First-principles data

Calculations on P2/c InTaO4(11-1) on I-42m Ag2BaGeS4(001) with r2SCAN+rVV10 yield a W_sep of 0.66 J/m2, a shortest distance across the interface of 2.37 Å and an interfacial dipole of 0.19 eV. Calculations on YSi2(10-10) (P6/mmm)/HfSe3(001) (P2_1/m) with r2SCAN+rVV10 (remark: this method failed a lab check: work of separation) yield a W_sep of 0.45 J/m2. Calculations on CuTe(001) (Pmmn)/Ir4Si5(001) (P2_1/m) with r2SCAN+rVV10 yield a W_sep of 0.86 J/m2, a shortest distance across the interface of 2.61 Å and a work function of CuTe minus that of Ir4Si5 of 0.14 eV. Calculations on Au(110) (Fm-3m)/Cu2MgSiS4(010) (Pmn2_1) with r2SCAN+rVV10 (remark: this method failed a lab check: work of separation) yield a W_sep of 0.896 J/m2. With r2SCAN+rVV10, we obtain for WN(0001) (P-6m2)/Sr3SiO(010) (Pnma) (remark: this method failed a lab check: work of separation) a W_sep of 3.33 J/m2. Calculations on LaRh(010) (Cmcm)/BaS3(100) (P-42_1m) with r2SCAN+rVV10 (remark: this method failed a lab check: work of separation) yield a W_sep of 3.31 J/m2. Calculations on MoTe2(001) (P2_1/m)/LuVO4(100) (I4_1/amd), fit 2 with r2SCAN+rVV10 (remark: this method failed a lab check: work of separation) yield a W_sep of 0.347 J/m2. With r2SCAN+rVV10, we obtain for YGe3(010) (Cmcm)/BaNbO3(110) (Pm-3m) a W_sep of 1.61 J/m2, a shortest distance across the interface of 2.14 Å and a work function of YGe3 minus that of BaNbO3 of -0.420 eV. Calculations on Al(111) (Fm-3m)/Nb3Te(111) (Pm-3n) with r2SCAN+rVV10 yield a W_sep of 3.21 J/m2, a shortest distance across the interface of 2.71 Å and a work function of Al minus that of Nb3Te of 0.471 eV. Calculations on BaBiO3(001) (C2/m)/Sc2O2S(0001) (P6_3/mmc) with r2SCAN+rVV10 yield a W_sep of 0.676 J/m2, a shortest distance across the interface of 1.96 Å and an interfacial dipole of -1.96 eV. With r2SCAN+rVV10, we obtain for NbRu(101) (P4/mmm)/AlN(11-20) (P6_3mc) (remark: this method failed a lab check: work of separation) a W_sep of 3.41 J/m2. Calculations on Ge(100) (Fd-3m)/Na4OI2(001) (I4/mmm) with r2SCAN+rVV10 yield a W_sep of 0.34 J/m2, a shortest distance across the interface of 2.93 Å and an interfacial dipole of 0.94 eV. With r2SCAN+rVV10, we obtain for Ba2ZnO3(001) (C2/c)/Ca2SnO4(111) (Pbam) a W_sep of 1.67 J/m2, a shortest distance across the interface of 2.10 Å and an interfacial dipole of -0.73 eV. Calculations on Fm-3m PtSn2(111) on I-42m Cu2WS4(001) with r2SCAN+rVV10 (remark: this method failed a lab check: work of separation) yield a W_sep of 0.35 J/m2. Calculations on Ta3Al2C(100) (P4_132)/HfN(100) (Fm-3m) with r2SCAN+rVV10 yield a W_sep of 3.70 J/m2, a shortest distance across the interface of 2.12 Å and a work function of Ta3Al2C minus that of HfN of 1.89 eV. Calculations on ScPtSb(110) (F-43m)/ScNiSb(110) (F-43m) with r2SCAN+rVV10 yield a W_sep of 3.27 J/m2, a shortest distance across the interface of 2.61 Å and an interfacial dipole of 0.32 eV. With r2SCAN+rVV10, we obtain for Rh(001) on KMgF3(110) (cubic perovskite structure) (remark: this method failed a lab check: a work of adhesion's change between two substrates) a W_sep of 0.71 J/m2, an effective work of adhesion min(W_sep, 2γ_metal) of 0.71 J/m2 and an equilibrium wetting angle θeq of 140 °. Calculations on RuAl(110) (Pm-3m)/CdS(110) (F-43m) with r2SCAN+rVV10 (remark: this method failed a lab check: work of separation) yield a W_sep of 1.82 J/m2. Calculations on Co2FeGa(110) (Fm-3m)/Pt2Si(112) (I4/mmm) with r2SCAN+rVV10 yield a W_sep of 4.09 J/m2, a shortest distance across the interface of 2.36 Å and a work function of Co2FeGa minus that of Pt2Si of -0.58 eV. Calculations on Fm-3m GeTe(100) on Immm Li2PdO2(001) with r2SCAN+rVV10 yield a W_sep of 0.424 J/m2, a shortest distance across the interface of 3.03 Å and an interfacial dipole of 0.349 eV. With r2SCAN+rVV10, we obtain for Re(10-10) (P6_3/mmc)/DyCl3(010) (Cmcm) (remark: this method failed a lab check: work of separation) a W_sep of 0.408 J/m2. With r2SCAN+rVV10, we obtain for In(101) (I4/mmm)/ZnSe(110) (F-43m) (remark: this method failed a lab check: work of separation) a W_sep of 0.44 J/m2. With r2SCAN+rVV10, we obtain for P4/mcc NbTe4(100) on Im-3m Fe(110) a W_sep of 1.80 J/m2, a shortest distance across the interface of 2.51 Å and a work function of NbTe4 minus that of Fe of -0.16 eV. Calculations on HoNiSb(100) (F-43m)/Si(100) (Fd-3m), fit 2 with r2SCAN+rVV10 yield a W_sep of 2.28 J/m2, a shortest distance across the interface of 2.20 Å and an interfacial dipole of -1.16 eV.